Calculated properties

Task: estimate the DFT (r2SCAN) result for IrBaF₆ (R3̄).
Answer: mean local plus induced spin moment per Ir atom 1 μB

Task: estimate the r2SCAN + SOC result for NbFePt6 (P4/mmm).
Answer: magnetocrystalline anisotropy coefficient 0.20 MJ/m³ and MAE 0.15 meV per magnetic atom

Task: estimate the r2SCAN + SOC result for n-type carriers in BiMgK (P4/nmm) (remark: The undoped crystal's own electrons and holes change the coefficient by 10 μV/K or more up to 10¹⁸ per cm³ at 900 K, and the second set's often at heavier doping and lower temperature too. Those values hang on the gap, and on giving electrons and holes the same relaxation time. r2SCAN usually makes a gap too narrow. HSE06 gives these bands a gap of 0.46 eV).
Answer: maximum power factor per unit relaxation time (PF/τ) for Seebeck magnitudes ≥ 100 μV/K at 900 K 6.4 ×10¹⁰ W/(m K² s)

Task: estimate the r2SCAN + SOC result for valence-band holes in Cd₃Se₂S (Cc).
Answer: S (900 K, doping 1e+18 cm⁻³) 692 μV/K, S (900 K, doping 1e+19 cm⁻³) 501 μV/K, S (900 K, doping 1e+20 cm⁻³) 308 μV/K and S (900 K, doping 1e+21 cm⁻³) 140 μV/K

Q: What does r2SCAN+rVV10 give for NbHf₂Te₂ (I4/mmm)?
A: The free-carrier plasma frequency is 3.53 eV, the rms electron group velocity at EF is 5.07 ×10⁵ m/s, the product of resistivity and mean free path is 21.1 ×10⁻¹⁶ Ω m², the ħω_p,min is 1.98 eV, the ωp,max is 4.09 eV and the figure of merit ρλ along the optimal transport axis is 16.0 ×10⁻¹⁶ Ω m².

Task: estimate the DFT (r2SCAN) result for Zr₂Ba₅P₃ (P2₁/c).
Answer: heat of formation -0.92 eV atom⁻¹

Task: estimate the DFT (r2SCAN) result for Ag₂K₂GeS₄ (Fddd).
Answer: electric field gradient Vzz at K -1.77 ×10²¹ V/m², K quadrupolar asymmetry parameter ηQ 0.53, size of the K NMR quadrupolar coupling CQ 2.58 MHz, highest NQR transition frequency for K 1.35 MHz, electric field gradient Vzz at Ag -20.3 ×10²¹ V/m² and Ag quadrupolar asymmetry parameter ηQ 0.33

Task: estimate the DFT (r2SCAN) result for CuPd₄Sr₂P₃ (P4̄m2).
Answer: C11 158 GPa, C12 59.1 GPa, C13 97.4 GPa, C33 157 GPa, C44 36.8 GPa and C66 24.3 GPa

Task: estimate the r2SCAN+D3(BJ) result for a nanosheet of HgSnSe₂ (remark: doubtful).
Answer: E_vac − E_VBM 4.86 eV

Task: estimate the DFT (r2SCAN) result for AlTi₄Ge₇ (I4̄m2).
Answer: nearest-neighbour spacing d(Ge–Ge) 2.58 angstrom, dNN(Al–Ge) 2.59 angstrom and dNN(Ti–Ge) 2.63 angstrom

Q: What does DFT (r2SCAN) give for Sn₂Pb₂LiK₃ (Cmcm)?
A: The electric field gradient Vzz at Sn is 6.36 ×10²¹ V/m² and the Sn quadrupolar asymmetry parameter ηQ is 0.61.

Task: estimate the DFT (r2SCAN) result for the (011) surface of BaY2CuO5 (Pnma) (on: cation).
Answer: adsorption energy of CO at a cation site -0.87 eV

Q: What does r2SCAN+rVV10 with HSE06 band edges give for V on Ge's site in Ge8Te7Se (R3m) (site 3a at 0 0 0.5)?
A: The unpaired-electron count n_unp at a net charge of 0 is 3.

Task: estimate the DFT (r2SCAN) result for Ba(BrO3)2 (Fdd2).
Answer: frequency of the highest phonon mode 872 1/cm, maximum ωLO(Γ) 872 1/cm, phonon band centre 323 1/cm, Debye temperature from the first moment of the phonon density of states 620 K, maximum phonon gap 316 1/cm and vibrational energy at 0 K 60.1 meV/atom

Task: estimate the DFT (r2SCAN) result for Sc3AgAl2 (P4/mmm).
Answer: real part of the relative permittivity at 633 nm -1.8 and imaginary permittivity ε″ at 633 nm 24

Task: estimate the r2SCAN+rVV10 result for BN (Fmm2) (remark: doubtful).
Answer: cell length b 6.587 angstrom

Q: What does r2SCAN+U give for VTiMg₃₀O₃₂ (P4/mmm)?
A: The E_above_hull is 25 meV/atom and the calculated density is 3.70 g cm⁻³.

Task: estimate the hybrid DFT (HSE06) result for Ga on Al's site next to interstitial Cu in alpha-Al2O3 (R-3c) (remark: the host may rearrange around Ga_Al–Cu_i(-1)).
Answer: total magnetic moment in charge state -1 0 μB

Task: estimate the r2SCAN+rVV10 result for Sr₃Te₂Se (Immm) (T/K = 600).
Answer: phonon frequency below which 50% of the heat is carried for a grain size of 100 nm 58 1/cm and phonon frequency below which 90% of the heat is carried for a grain size of 100 nm 102 1/cm

Q: What does DFT (r2SCAN) give for V₂Hf (I4/mmm)?
A: The real part of the relative permittivity at 633 nm is 7.4 and the imaginary permittivity ε″ at 633 nm is 20.

Task: estimate the DFT (r2SCAN) result for CdSr₂TeO₆ (P2₁/c).
Answer: me* 0.42 m₀

Task: estimate the DFT (r2SCAN) result for Ac2HfN2S2 (I4/mmm) (-1.5% uniaxial strain along [001]).
Answer: me* 0.41 m₀

Q: What does hybrid DFT (HSE06) give for NbHf₂Zr₃N₆ (P3m1)?
A: The calculated band gap is 0.00 eV.

Task: estimate the r2SCAN+rVV10 result for the (0001) surface of La₈GeSe₃S₄ (R3̄m) (terminated by 4 S over 4 La).
Answer: WF 5.47 eV